DFT results

At the DFT (PBEsol) level, YNiP2 (I-4m2, #119) shows a room-temperature resistivity of 19.9 μΩ·cm.

According to r2SCAN + SOC, TlNdSe2 (R-3m) has an electrical conductivity per relaxation time σ/τ of the undoped material at 900 K of 0.0021 ×10¹⁸ per Ω m s.

According to DFT (r2SCAN), InTiWN2 (P4/nmm, #129) has an enthalpy of formation of -0.90 eV per atom.

At the DFT (r2SCAN) level, YHfSn (I4/mmm) shows a volume per atom of 25.9 A^3/atom.